Computed values

| Formula | Space group | Functional | Result |
|---|---|---|---|
| orthorhombic Co2HfGe | No. 62 | DFT-r2SCAN | unit cell volume 225.3 Å³; number of formula units Z 4 |
| triclinic FeTaNbS6 | No. 1 | vdW-DF-cx | volume of the unit cell (9 atoms) 160.7 Å³; volume per atom 17.85 Å³ |
| orthorhombic Mg3AlSc2Cd2 | No. 71 | DFT-r2SCAN | unit cell volume (Z = 2) 332.6 Å³; volume per atom 20.79 Å³ |
| rhombohedral ThB2C | No. 166 | DFT-r2SCAN | unit cell volume (hexagonal axes) 446.4 Å³; number of atoms in the cell 36; volume per atom 12.40 Å³ |
| cubic Br | No. 217 | rev-vdW-DF2 | volume of the unit cell (16 atoms) 869.4 Å³; volume per atom 54.34 Å³ |
| triclinic Nd2Mo4O15 | No. 2 | DFT-r2SCAN | unit cell volume 648.5 Å³; number of atoms in the cell 42 |
| hcp Dy | No. 194 | BEEF-vdW | conventional cell volume (2 atoms) 63.54 Å³ |
| triclinic C12H12N2Te2 | No. 2 | HSE06+D3 | unit-cell volume (Z = 1) 327.9 Å³ |
| BaSr2Bi2O6 | I4/mmm | MACE-MPA-0+D3(BJ) (machine-learned potential) | volume of the conventional unit cell 402.4 Å³; number of formula units Z 2 |
| Ba2Ge2As3P | C2 | DFT-PBEsol | unit cell volume (16 atoms) 433.5 Å³ |
| monoclinic Cu2HgPbSSe3 | No. 8 | PET-MAD-S 1.6 (machine-learned potential) | unit cell volume (Z = 2) 395.3 Å³; volume per atom 24.71 Å³ |
| monoclinic AuP2 | No. 15 | DFT-r2SCAN | volume of the unit cell (Z = 4) 223.6 Å³ |
| monoclinic LiZr2S4 | No. 12 | PET-OMat-S (machine-learned potential) | cell volume (Z = 2) 288.5 Å³; volume per atom 20.61 Å³ |
| orthorhombic AgSn2Te3 | No. 71 | DFT-PBEsol | unit cell volume (Z = 2) 335.7 Å³ |
| hexagonal Au6InSn | No. 187 | DFT (LDA) | conventional cell volume (Z = 1) 142.6 Å³ |
| orthorhombic Na3AgSe2 | No. 72 | DFT-r2SCAN | volume of the conventional unit cell (Z = 4) 624.7 Å³ |
| orthorhombic GaAl2PAs2 | No. 44 | DFT-PBE | volume of the unit cell (12 atoms) 271.8 Å³ |
| hexagonal TbAu2TlAs2 | No. 194 | DFT-r2SCAN | conventional cell volume (Z = 2) 290.8 Å³ |
| hexagonal Ag4Pt2GaSi | No. 187 | DFT-HSE06 | unit-cell volume 139.3 Å³; number of formula units Z 1 |
| tetragonal Mg4AgCu | No. 97 | DFT-PBEsol | unit cell volume (12 atoms) 227.3 Å³ |
| tetragonal Hf4ZrAg5 | No. 123 | DFT-r2SCAN | unit cell volume 193.2 Å³; number of formula units Z 1 |
| orthorhombic CuIr3 | No. 65 | DFT-PBEsol | unit-cell volume (8 atoms) 108.6 Å³ |
| tetragonal Fe3TlCd2 | No. 123 | DFT (LDA) | unit cell volume 91.02 Å³; number of atoms in the cell 6 |
| rhombohedral NbAl6 | No. 148 | DFT-r2SCAN | unit cell volume (hexagonal axes) 340.0 Å³; number of formula units Z 3 |
| monoclinic SnSiS2Te2 | No. 4 | DFT (LDA) | unit cell volume 352.2 Å³; number of formula units Z 2 |
| rhombohedral K3Cu3N2 | No. 166 | r2SCAN+rVV10 | cell volume (hexagonal axes) 415.0 Å³; number of atoms in the cell 24 |
| monoclinic SiO2 | No. 9 | DFT-r2SCAN | volume of the conventional unit cell 360.2 Å³; number of atoms in the cell 24; volume per atom 15.01 Å³ |
| hexagonal Nb3MoN4 | No. 187 | AM05 | unit cell volume 82.04 Å³; number of atoms in the cell 8 |
| orthorhombic NdRe4Si2 | No. 65 | DFT-PBEsol | volume of the unit cell (Z = 2) 233.8 Å³ |
| monoclinic Ho4Pd10In21 | No. 12 | DFT-r2SCAN | unit-cell volume (Z = 2) 1460 Å³; volume per atom 20.86 Å³ |
| orthorhombic YIrAl2 | No. 63 | DFT-r2SCAN | conventional cell volume (Z = 4) 304.8 Å³; volume per atom 19.05 Å³ |
| hexagonal Y3MnAl3Ga2 | No. 189 | DFT-PBEsol | unit-cell volume 175.0 Å³; number of atoms in the cell 9; volume per atom 19.44 Å³ |